Within r2SCAN+D4+SOC, ordered Sr0.75Ba0.25S (No. 221) is found to have a unit cell volume (8 atoms) of 230.9 Å³ and a volume per atom of 28.87 Å³. Within r2SCAN+rVV10, Rb3W2I9 (No. 160) is found to have a volume of the unit cell (hexagonal axes, Z = 3) of 1625 Å³. Within r2SCAN meta-GGA, Gd3YV4O16 (No. 21) is found to have a volume of the conventional unit cell (Z = 2) of 654.7 Å³. Within DFT (PBEsol), CaPb3 (No. 221) is found to have a cell volume of 115.2 Å³, a number of formula units Z of 1 and a volume per atom of 28.80 Å³. HfTiNbC3 (No. 44) was studied in r2SCAN meta-GGA, where its conventional cell volume equals 135.6 Å³ and its number of formula units Z equals 2. Zr2SO3 (No. 31) was studied in DFT (PBEsol), where its volume of the conventional unit cell equals 141.5 Å³, its number of formula units Z equals 2 and its volume per atom equals 11.79 Å³. RbRhTe2 (No. 160) was studied in SCAN, where its unit cell volume (hexagonal axes, 12 atoms) equals 349.4 Å³ and its volume per atom equals 29.11 Å³. Within SevenNet-0 (machine-learned potential), SrZnIn2Sn (No. 107) is found to have a unit cell volume (10 atoms) of 275.5 Å³. Sr5Pa3O12 (No. 189) was studied in r2SCAN meta-GGA, where its cell volume (Z = 1) equals 324.8 Å³. Within r2SCAN meta-GGA, TiVRuC (No. 164) is found to have a volume of the conventional unit cell of 95.36 Å³ and a number of formula units Z of 2. FeCo7 (No. 35) was studied in DFT (PBE), where its unit cell volume (16 atoms) equals 175.1 Å³ and its volume per atom equals 10.94 Å³. Sn2GeSi (C2/m) was studied in PW91, where its unit cell volume (16 atoms) equals 459.6 Å³. Within DFT (PBEsol), Li4Ag8ZnGa3 (No. 221) is found to have a conventional cell volume of 242.0 Å³ and a number of formula units Z of 1. Within DFT (PBEsol), La2RuFeSi2 (P-4m2) is found to have a conventional cell volume (6 atoms) of 120.0 Å³. Within r2SCAN+rVV10, MgSO4·5H2O (P-1) is found to have a unit-cell volume of 349.9 Å³ and a number of formula units Z of 2. Within OFR2, Ta2Al3Sn (No. 69) is found to have a cell volume V (24 atoms) of 514.5 Å³. Within SevenNet-0 (machine-learned potential), Zn2AlGa3O8 (No. 166) is found to have a cell volume V (hexagonal axes) of 442.8 Å³, a number of formula units Z of 3 and a volume per atom of 10.54 Å³. Ta2Ru3 (No. 69) was studied in r2SCAN meta-GGA, where its cell volume (20 atoms) equals 312.3 Å³. Cd4N (No. 221) was studied in PW91, where its cell volume equals 103.0 Å³ and its number of formula units Z equals 1. YNpSb2 (No. 123) was studied in r2SCAN meta-GGA, where its unit cell volume (Z = 1) equals 123.7 Å³. SnCd3SSe3 (No. 42) was studied in BEEF-vdW, where its unit-cell volume (Z = 4) equals 787.5 Å³. Within r2SCAN meta-GGA, Ba2N (No. 166) is found to have a unit-cell volume (hexagonal axes, 9 atoms) of 320.2 Å³. MoFePtNi (No. 99) was studied in PET-OMat-S (machine-learned potential), where its cell volume (4 atoms) equals 54.09 Å³. Mg2ZnCdO4 (C2/m) was studied in mBEEF, where its unit cell volume equals 167.4 Å³, its number of atoms in the cell equals 16 and its volume per atom equals 10.46 Å³. Within r2SCAN meta-GGA, GdAlF6 (No. 225) is found to have a conventional cell volume (32 atoms) of 520.9 Å³. Within DFT (PBEsol), MgCN2 (No. 194) is found to have a conventional cell volume (8 atoms) of 86.53 Å³ and a volume per atom of 10.82 Å³. Within SevenNet-0 (machine-learned potential), ZrSi2O6 (No. 21) is found to have a unit cell volume of 318.1 Å³ and a number of atoms in the cell of 18. Within DFT-LDA, Cd2In2O5 (No. 160) is found to have a conventional cell volume (hexagonal axes, Z = 3) of 388.6 Å³. Sc4Ag2InAl (No. 166) was studied in DFT (PBEsol), where its volume of the unit cell (hexagonal axes) equals 481.0 Å³ and its number of formula units Z equals 3. LiLuF4 (I41/a) was studied in rVV10, where its unit-cell volume (Z = 4) equals 283.2 Å³. Within r2SCAN meta-GGA, SnSiSe (No. 129) is found to have a cell volume V (Z = 2) of 135.9 Å³. TaVN2 (P-6) was studied in DFT (PBEsol), where its volume of the conventional unit cell (Z = 3) equals 122.3 Å³.